DFT results

RbPbRhCl6 [P312] | r2SCAN+rVV10 | average net Bader charge per Rb atom: 0.88 e | average net Bader charge per Pb atom: 1.33 e | average net Bader charge per Rh atom: 1.05 e | average net Bader charge per Cl atom: -0.54 e
AgCrOF4 [P-1] | r2SCAN+U | average net Bader charge per Ag atom: 1.24 e | average net Bader charge per Cr atom: 2.23 e | average net Bader charge per O atom: -0.83 e | average net Bader charge per F atom: -0.66 e
Ag$_4$Au$_2$In$_3$ [P$\bar{1}$] | r2SCAN | average net Bader charge per Ag atom: -0.08 e | average net Bader charge per Au atom: -0.61 e | average net Bader charge per In atom: 0.51 e
Mg$_4$ZnIn$_3$ [P4/mmm] | r2SCAN | average net Bader charge per Mg atom: 1.45 e | average net Bader charge per Zn atom: -1.80 e | average net Bader charge per In atom: -1.33 e
guanine (C$_5$H$_5$N$_5$O) | r2SCAN+rVV10 | average net Bader charge per C atom: 1.14 e | average net Bader charge per H atom: 0.44 e | average net Bader charge per O atom: -1.26 e | average net Bader charge per N atom: -1.33 e
Ca$_2$GeB$_2$O$_7$ [P$\bar{4}$2$_1$m] | r2SCAN | average net Bader charge per Ca atom: 1.63 e | average net Bader charge per Ge atom: 2.50 e | average net Bader charge per B atom: 2.42 e | average net Bader charge per O atom: -1.52 e
BaThI$_6$ [Cc] | r2SCAN+rVV10 | average net Bader charge per Ba atom: 1.52 e | average net Bader charge per Th atom: 2.25 e | average net Bader charge per I atom: -0.63 e
FeTi$_5$(PO$_4$)$_6$ [P1] | r2SCAN+U | average net Bader charge per Fe atom: 1.58 e | average net Bader charge per Ti atom: 2.21 e | average net Bader charge per P atom: 3.90 e | average net Bader charge per O atom: -1.50 e
Sr2AgIn3Sn4 [P-4m2] | r2SCAN | average net Bader charge per Sr atom: 1.45 e | average net Bader charge per Ag atom: -0.47 e | average net Bader charge per In atom: -0.14 e | average net Bader charge per Sn atom: -0.50 e
Ba$_5$SiSb$_2$ [Pnma] | r2SCAN+rVV10 | average net Bader charge per Ba atom: 1.17 e | average net Bader charge per Si atom: -2.06 e | average net Bader charge per Sb atom: -1.90 e
C$_{14}$H$_{18}$HgI$_2$N$_2$ [P$\bar{1}$] | r2SCAN+rVV10 | average net Bader charge per N atom: -1.33 e | average net Bader charge per H atom: 0.04 e | average net Bader charge per Hg atom: 0.59 e | average net Bader charge per C atom: 0.14 e | average net Bader charge per I atom: -0.36 e
Cu6InAl6 [Immm] | r2SCAN | average net Bader charge per Cu atom: -1.04 e | average net Bader charge per In atom: 0.19 e | average net Bader charge per Al atom: 1.01 e